{"compound": "MgCdZn5S7", "space_group": "No. 160", "method": "MACE-MPA-0 (machine-learned potential)", "conventional cell volume (hexagonal axes) [Å³]": 900.7, "number of formula units Z": 3}
{"compound": "Ta2MoIr3", "space_group": "No. 26", "method": "DFT-PBEsol", "conventional cell volume [Å³]": 183.3, "number of atoms in the cell": 12}
{"compound": "Sc3Au2In3", "space_group": "No. 189", "method": "DFT-r2SCAN", "conventional cell volume [Å³]": 168.7, "number of formula units Z": 1}
{"compound": "LaPt4Pb12", "space_group": "No. 204", "method": "DFT (LDA)", "conventional cell volume (34 atoms) [Å³]": 900.0, "volume per atom [Å³]": 26.47}